Calculated properties

Formula & Symmetry & Theory & Remark & Result \\
\hline
Pb3Sn3S4Se2 & P3m1, No. 156 & r²SCAN+SOC & doubtful: the cells may differ in a second way, such as a distortion that only some of them made, so their differences needn't come from the stated change & unit cell volume (Z = 1) 320.4 Å³ \\
Co5Si & P2/m & MACE-MPA-0 (machine-learned potential) & - & unit cell volume 64.35 Å³; number of formula units Z 1; volume per atom 10.72 Å³ \\
Rb2KCu3As2 & R-3m, No. 166 & DFT (PBEsol) & - & unit cell volume (hexagonal axes, Z = 3) 618.0 Å³ \\
Cu2RhAl3 & P4/mmm, No. 123 & DFT (PBEsol) & - & unit cell volume 77.97 Å³; number of atoms in the cell 6 \\
AgPbSeF & P4/nmm, No. 129 & r²SCAN+rVV10+SOC & - & unit cell volume (8 atoms) 158.6 Å³ \\
MgCu2-type CaAl2 & - & DFT (r2SCAN) & - & unit cell volume (Z = 8) 505.7 Å³ \\
Li3BO3 & R3m, No. 160 & DFT (r2SCAN) & - & unit cell volume (hexagonal axes, 21 atoms) 183.5 Å³; volume per atom 8.740 Å³ \\
MgHgF3 & Pm-3m, No. 221 & MACE-MPA-0 (machine-learned potential) & - & unit cell volume 65.95 Å³; number of atoms in the cell 5 \\
KAgHfS3 & P21/m, No. 11 & DFT (r2SCAN) & - & unit cell volume (12 atoms) 281.8 Å³ \\
In2Ga2AlP5 & I-4m2 & PET-OMAD-S (machine-learned potential) & - & unit cell volume (20 atoms) 443.7 Å³ \\
cubic ZnS & - & PBEsol+D3(BJ) & - & unit cell volume 149.4 Å³; number of atoms in the cell 8; volume per atom 18.67 Å³ \\
Ac3Po4 & I-43d & DFT (r2SCAN) & - & unit cell volume 1078 Å³; number of formula units Z 4 \\
K2Ag4Te3 & C2/m, No. 12 & r²SCAN+rVV10 & - & unit cell volume 1015 Å³; number of atoms in the cell 36 \\
CuAl3 & R-3m, No. 166 & DFT (PBEsol) & - & unit cell volume (hexagonal axes) 177.5 Å³; number of formula units Z 3 \\
KCeMnWO6 & R3m, No. 160 & r²SCAN+U & - & unit cell volume (hexagonal axes, Z = 3) 396.9 Å³ \\
Co3Ni4Ag & P2/m, No. 10 & SevenNet-0 (machine-learned potential) & - & unit cell volume (8 atoms) 93.92 Å³ \\
Nb2CrSi6 & C222, No. 21 & DFT (r2SCAN) & - & unit cell volume (Z = 2) 245.9 Å³; volume per atom 13.66 Å³ \\
V2FeIr & P42/mmc, No. 131 & DFT (r2SCAN) & - & unit cell volume 105.8 Å³; number of atoms in the cell 8 \\
rutile-type MnF2 & - & PW91 & not the ground state & unit cell volume (Z = 2) 79.69 Å³ \\
ScInO3 & I4/mcm, No. 140 & DFT (PBEsol) & - & unit cell volume 254.6 Å³; number of formula units Z 4 \\
CaYPd6 & P4/mmm, No. 123 & DFT (r2SCAN) & - & unit cell volume 137.3 Å³; number of formula units Z 1; volume per atom 17.16 Å³ \\
Cs2NaLiSiO4 & P1, No. 1 & DFT (PBE) & - & unit cell volume (18 atoms) 323.4 Å³ \\
Nb2Te & P4/mmm, No. 123 & DFT-LDA & - & unit cell volume 247.7 Å³; number of atoms in the cell 12 \\
Sr4SiGeO8 & Cmmm & DFT (r2SCAN) & - & unit cell volume (28 atoms) 350.7 Å³ \\